When K2SeBr2Cl4 (I4/mmm) is calculated with r2SCAN+rVV10, the E_above_hull is 7 meV/atom, the E_coh is 2.66 eV/atom and the ρ is 3.07 g/cm3.